Computed values

crystal, symmetry, system, theory, remark, formation energy ΔEf with the Fermi level at the center of the bandgap [eV]
LiGaSi2O6 clinopyroxene, C2/c, "missing Ga atom, optimal growth conditions for forming the defect", r2SCAN with HSE06 band edges, "The perfect crystal gains by a distortion that a defect or a carrier set off in another calculation, so it is probably unstable at 0 K, and these numbers are for the undistorted form", 3.61
monoclinic Dy2O3, -, "substitutional Ca impurity at the Dy site, 4i site at (0.47, 0, 0.19), under the growth conditions most favorable for the defect", r2SCAN with HSE06 band edges, -, -0.37
Sc3In3ZrSe8, R-3m, "Hf on Sc's site, in the growth that favours it most", r2SCAN+rVV10 with HSE06 band edges, -, 0.50
Al1 As4 In3, P-43m, "substitutional C impurity at the As site, optimal growth conditions for forming the defect", r2SCAN+rVV10 with HSE06 band edges, -, 2.18
In3 Sc2 Se6 Y1, C2/m, "missing In atom, 4h site at (0, 0.16, 0.5), under the most favorable growth conditions for the defect", r2SCAN+rVV10 with HSE06 band edges, "Its formation energy is below zero at every Fermi level, so either the crystal takes up this defect in bulk, or a competing phase that would limit it isn't listed", -0.56
Cu1 Ga1 Se3 Zn1, Cm, "missing Zn atom, optimal growth conditions for forming the defect", r2SCAN with HSE06 band edges, further charges may be stable, 0.32
Li1 O2 Rb5 Te1, P4/mmm, "missing Rb atom, Wyckoff position 1a at (0, 0, 0), chemical potentials most favourable to the defect", r2SCAN+rVV10 with HSE06 band edges, further charges may be stable, 1.44
Ba2 Bi1 In1 S5, Cmc2_1, "substitutional F impurity at the S site, Wyckoff position 4a at (0, 0.5, 0.91), chemical potentials most favourable to the defect", r2SCAN+rVV10 with HSE06 band edges, -, 0.86
LaYZn2As2O2, P4mm, "Se on As's site, site 1a at 0 0 0.46, in the growth that favours it most", r2SCAN with HSE06 band edges, -, 0.92
NaLiB2N2H10, P-1, "B vacancy, site 2i at 0.36 0.69 0.7, in equilibrium with the phases into which the crystal would decompose", r2SCAN with HSE06 band edges, -, -0.09
B4 Mg1, Pnma, "substitutional Si impurity at the B site, Wyckoff 4c, x = 0.05, y = 0.25, z = 0.65, in the chemical potential limit that most favors the defect", r2SCAN with HSE06 band edges, further charges may be stable, 2.25
Ag2 F2 O6 Se2 Zr1, Cmce, "substitutional Tm impurity at the Ag site, position 8d, fractional coordinates 0.22, 0, 0, host decomposition products as chemical reservoirs", r2SCAN with HSE06 band edges, further charges may be stable, 3.12
Cu2 Hf1 S1 Te2, C2/m, "Hf on the Cu site, 4i site at (0.05, 0, 0.14), under the growth conditions most favorable for the defect", r2SCAN with HSE06 band edges, further charges may be stable, 2.69
Ba1 Cu1 Sc1 Se1 Te2, Cmcm, "substitutional Zr impurity at the Sc site, optimal growth conditions for forming the defect", r2SCAN+rVV10 with HSE06 band edges, further charges may be stable, 0.30
Cu2 O7 Sr4, P2_1/c, "Cu on the Sr site, position 4e, fractional coordinates 0.29, 0.22, 0.21, with the crystal's decomposition phases as atomic reservoirs", r2SCAN with HSE06 band edges, -, 1.83
Hg1 Rh2 Se4, Fd-3m, "interstitial H, optimal growth conditions for forming the defect", r2SCAN with HSE06 band edges, -, 1.50
AgCd2GaS4, I-42m, "Ga on Cd's site, in the growth that favours it most", r2SCAN with HSE06 band edges, -, 0.01
YAB (YAl3(BO3)4), R32, "substitutional Eu impurity at the Y site, optimal growth conditions for forming the defect", r2SCAN with HSE06 band edges, -, -0.06
Ag1 Bi2 Cl1 Se3, P2_1/m, "missing Cl atom, optimal growth conditions for forming the defect", r2SCAN+rVV10 with HSE06 band edges, -, 0.66
O6 Si2 Zr1, C2/c, "substitutional Co impurity at the Zr site, optimal growth conditions for forming the defect", r2SCAN with HSE06 band edges, further charges may be stable, 1.00
Ga1 S3 Y1, Ama2, "substitutional Mg impurity at the Y site, optimal growth conditions for forming the defect", r2SCAN+rVV10 with HSE06 band edges, -, 0.31
As1 In3 P2, Cc, "substitutional O impurity at the P site, Wyckoff position 4a at (0.38, 0.42, 0.13), chemical potentials most favourable to the defect", r2SCAN+rVV10 with HSE06 band edges, -, 1.42
cubic Mg2Ge, -, "interstitial Ge, optimal growth conditions for forming the defect", r2SCAN with HSE06 band edges, further charges may be stable, 1.99
Cd1 P1 Sb1, C2, "substitutional Ge impurity at the P site, optimal growth conditions for forming the defect", r2SCAN+rVV10 with HSE06 band edges, -, 0.73
Cd4 Mg1 S5, R3m, "missing Cd atom, Wyckoff position 3a at (0, 0, 0.8), chemical potentials most favourable to the defect", r2SCAN+rVV10 with HSE06 band edges, further charges may be stable, 2.10
zircon-type YAsO4, -, "As on the Y site, optimal growth conditions for forming the defect", r2SCAN with HSE06 band edges, further charges may be stable, 1.50
chalcopyrite MgSnP2, -, "missing Mg atom, optimal growth conditions for forming the defect", r2SCAN with HSE06 band edges, further charges may be stable, 2.68
Mg1 O6 P2, C2/c, "missing O atom, Wyckoff position 8f (0.03, 0.38, 0.4), at the chemical potential limit most favorable to the defect", r2SCAN with HSE06 band edges, further charges may be stable, 1.01
Sb2S3, C2/m, "S on Sb's site, site 4i at 0.01 0 0.29, in the growth that favours it most", r2SCAN+rVV10 with HSE06 band edges, further charges may be stable, 1.17
Al6 Ca4 O13, I-43m, "substitutional Si impurity at the Al site, optimal growth conditions for forming the defect", r2SCAN with HSE06 band edges, -, -1.07
Cd1 Hg2 Mg1 Te4, I-42m, "Cd on the Hg site, optimal growth conditions for forming the defect", r2SCAN+rVV10 with HSE06 band edges, -, -0.02
sulvanite-type Cu3NbTe4, -, "substitutional Ti impurity at the Nb site, optimal growth conditions for forming the defect", r2SCAN+rVV10 with HSE06 band edges, -, -0.24